According to r²SCAN+U, BeCu3O5Zn (No. 105) has a cell volume V of 202.2 Å³, a number of atoms in the cell of 20 and a volume per atom of 10.11 Å³.
At the DFT-PBEsol level, Cl4HgIn2Pb (No. 12) (remark: doubtful: it relaxed to a cell whose proportions differ from the given one's by over 8%) shows a unit cell volume (16 atoms) of 453.4 Å³ and a volume per atom of 28.34 Å³.
At the r²SCAN+rVV10 level, Ga2(SO4)(TeO3)(OH)2 (P21/m) shows a unit-cell volume (30 atoms) of 336.9 Å³.
At the Stillinger-Weber (force field) level, Cd3Hg2STe4 (P1) shows a unit cell volume of 318.7 Å³ and a number of formula units Z of 1.
According to DFT-PBEsol, AgPtTi2 (No. 123) has a unit cell volume of 62.06 Å³, a number of atoms in the cell of 4 and a volume per atom of 15.51 Å³.
According to SevenNet-0 (machine-learned potential), LaSn2TaO6 (R-3) has a conventional cell volume (hexagonal axes) of 476.9 Å³ and a number of atoms in the cell of 30.
According to r²SCAN+U, NiMnWO6 (P42nm) has a volume of the unit cell (18 atoms) of 184.0 Å³.
At the r²SCAN+rVV10 level, Hg2PCl (Pmma) shows a cell volume (8 atoms) of 212.8 Å³.
According to rVV10, SeSn (No. 166) has a unit-cell volume (hexagonal axes, 12 atoms) of 360.5 Å³.
At the DFT-r2SCAN level, Ge4La3Pd4 (No. 71) shows a cell volume (22 atoms) of 453.4 Å³ and a volume per atom of 20.61 Å³.
According to r²SCAN+D3(BJ), Ti (No. 229) has a cell volume (2 atoms) of 33.53 Å³.
At the BEEF-vdW level, Cs2Hg3S4 (No. 72) shows a cell volume V of 1169 Å³ and a number of formula units Z of 4.